| formula | space group | case | method | remark | result |
|---|---|---|---|---|---|
| Y2Sn | Pnma | - | DFT-r2SCAN | - | interband part of Im ε(ω) at a photon energy of 3 eV 11; interband part of Im ε(ω) at a photon energy of 5 eV 8.3 |
| Ti2Pt8Si | Immm | - | DFT-r2SCAN | - | lightness in the CIE L*a*b* color space 81; a* coordinate in CIELAB color space -1; CIELAB b* -1; colour coordinate C* (CIELAB) 1 |
| Ca3Ag7Zn2 | R-3m | - | DFT-r2SCAN | - | elastic stiffness constant C11 86.8 GPa; elastic stiffness constant C12 56.9 GPa; elastic stiffness constant C13 55.5 GPa; elastic stiffness constant C33 103 GPa; elastic stiffness constant C44 22.2 GPa; elastic stiffness constant C14 6.2 GPa |
| MgRuRhSi | F-43m | - | AM05 | - | mean density of states in a window of roughly ±0.2 eV centred on E_F 0.312 states/eV per atom; average band velocity magnitude at E_F 7.349 10⁵ m/s |
| Ba2SrTeO6 | R-3 | O_{i} | DFT-HSE06 | - | transition level ε(0/+1) measured from the VBM 0.66 eV; transition level ε(0/+1) measured down from the CBM 4.62 eV; transition level ε(-2/0) measured from the VBM 3.40 eV; transition level ε(-2/0) measured down from the CBM 1.88 eV |
| Sr2Sb2O2Se3 | C2/m | - | DFT-r2SCAN | - | formation energy per atom -1.68 eV/atom |
| LaTi4S8 | R-3m | - | DFT-r2SCAN | - | shear modulus 37.7 GPa; Young's modulus E 93.2 GPa; Poisson's ratio ν 0.24; volumetric mass density 3.45 g/cm3; K 58.2 GPa; universal anisotropic index 0.91 |
| Pd2PtSi | Fmmm | - | DFT-r2SCAN | - | palladium 4d density of states at the Fermi energy per eV per palladium atom 0.15; platinum 5d density of states at the Fermi energy per eV per platinum atom 0.17; silicon 3p density of states at the Fermi energy per eV per silicon atom 0.13 |
| SrPd2Sn2 | I4/mmm | - | DFT-r2SCAN | - | magnitude of C_Q(Pd) 29.3 MHz; highest ν_NQR(Pd) 8.80 MHz; electric field gradient (EFG) V_zz at tin nuclei 9.92 ×10²¹ V/m²; EFG asymmetry parameter η at the Sn site 0.00 |
| MnNiTe2O8 | P-3m1 | lattice parameters set to MnNiSe2O8 values | MS2 | doubtful: the run may have ended in a false, metastable or unconverged electronic or spin state | magnetic moment per atom 0.23 μB per atom |
| Ta8Ni | I4/mmm | (110) surface, 13.5 Å film | HSEsol | - | workfunction 5.01 eV |
| ordered Si0.5Ge0.5 | P-6m2 | (10-10)-plane biaxial strain: +1.5%, cell clamped out of plane | DFT-PBEsol | doubtful: the gap is so narrow that the bands may be inverted | hole conductivity effective mass (directional harmonic mean) 0.152 m_0 |
| SnS2O6 | P-3m1 | - | optB88-vdW | - | electron band mass 1.19 m_0 |
| Sr6AsN | C2/m | -3% [100] uniaxial strain | DFT-HSE06 | - | mean atomic volume 40.0 Å3/atom |
| Ag5Au5In | P-1 | - | DFT-r2SCAN | - | electric field gradient (EFG) V_zz at indium nuclei 17.3 ×10²¹ V/m²; EFG asymmetry parameter η at the In site 0.64; magnitude of C_Q(In) 324 MHz; highest ν_NQR(In) 52.1 MHz |
| Mg6Co2Ag | P-3m1 | - | MACE-MPA-0 (machine-learned potential) | - | wavenumber of the lowest-lying optical phonon at the Brillouin zone centre (negative if imaginary) 66.08 cm-1 |
| Pr2Ga2Ge | Immm | (101) slab | DFT-r2SCAN | - | workfunction 2.67 eV |
| Li5Ni3N3 | P-62m | - | DFT-r2SCAN | - | reflectivity at 450 nm 45 %; reflectivity at 550 nm 45 %; reflectivity at 633 nm 46 %; reflectivity at 650 nm 46 % |
| YCoGa5 | P4/mmm | - | DFT-r2SCAN | - | interband part of Im ε(ω) at a photon energy of 0.5 eV 35; interband part of Im ε(ω) at a photon energy of 0.75 eV 33; interband part of Im ε(ω) at a photon energy of 1 eV 29; interband part of Im ε(ω) at a photon energy of 1.25 eV 25; interband part of Im ε(ω) at a photon energy of 1.5 eV 24; interband part of Im ε(ω) at a photon energy of 2 eV 24 |
| Ca2MgMoN4 | Pmn21 | - | DFT-r2SCAN | - | electron–LO-phonon coupling constant α_e 2.18; stabilisation energy of the electron polaron 156 meV; polaron mass for electrons 3.0 m_0; Fröhlich polaron coupling constant for holes 2.52; E_bind of the hole polaron 183 meV; polaronic hole mass 4.5 m_0 |
| Cs2BeSnTe4 | Fddd | - | r²SCAN+rVV10 | - | centre of gravity of the occupied Te 5s states with respect to the top of the valence band -10.18 eV; tellurium 5p occupation number per atom 4.6; centre of gravity of the occupied Te 5p states with respect to the top of the valence band -1.54 eV |
| K6CuSi2O8 | P-1 | neutral Vac_{Si}, at the Si-rich extreme | DFT-r2SCAN | - | formation energy before relaxation 14.56 eV |
| CsNaHfF6 | P-31c | - | DFT-r2SCAN | - | elastic stiffness constant C11 36.2 GPa; elastic stiffness constant C12 20.9 GPa; elastic stiffness constant C13 13.8 GPa; elastic stiffness constant C33 24.8 GPa; elastic stiffness constant C44 10.5 GPa; elastic stiffness constant C15 4.1 GPa |
| Sr2Pd4Sn3Sb | P-4m2 | - | DFT-r2SCAN | - | ε_1 at 633 nm -9.4; imaginary dielectric function ε_2(633 nm) 9.7 |
| Sr6CaHf(BO3)6 | R-3 | - | DFT-r2SCAN | - | S11 + S12 at 0 K 8.41 1/TPa; elastic compliance S13 at 0 K -2.24 1/TPa; elastic compliance S33 at 0 K 7.96 1/TPa |
| orthorhombic-I HfO2 | Pbca | Hf vacancy | DFT-HSE06 | - | transition level ε(0/+3) measured from the VBM 1.11 eV; transition level ε(0/+3) measured down from the CBM 4.86 eV; transition level ε(-1/0) measured from the VBM 1.58 eV; transition level ε(-1/0) measured down from the CBM 4.39 eV |
| AsHS2 | Pna21 | - | r²SCAN+rVV10 | - | energy above hull (E_hull) 1 meV atom⁻¹; cohesive energy per atom 3.06 eV/atom; volumetric mass density 2.97 g/cm3 |
| InPSeS3 | P1 | electron carriers | r²SCAN with spin–orbit coupling | - | largest ratio of power factor to scattering time at room temperature with a thermopower of at least 100 μV/K in magnitude 8.0 ×10¹⁰ W/(m K² s) |
| Li8AuIn2 | R-3m | - | DFT-r2SCAN | - | nearest-neighbour bond length d(Li–Au) 2.60 Å; closest Li–Li contact distance 2.72 Å; nearest-neighbour bond length d(Li–In) 2.87 Å |
| Zr6Co7Al16 | Fm-3m | - | DFT-r2SCAN | - | Drude plasma energy ħΩ_p 2.31 eV; root-mean-square Fermi velocity 2.61 ×10⁵ m/s; ρ·λ 27.9 ×10⁻¹⁶ Ω m²; transport spin polarization P_t 33 % |
| MAX-phase Nb2GaC | - | -0.5% [0001] uniaxial strain | HISS+SOC | - | computed bandgap 0.00 eV |
| Ca2BiVO6 | Cmc21 | La_{Ca}, growth conditions giving the lowest defect formation energy | r²SCAN with HSE06 band edges | - | formation energy with the Fermi level at midgap 0.21 eV |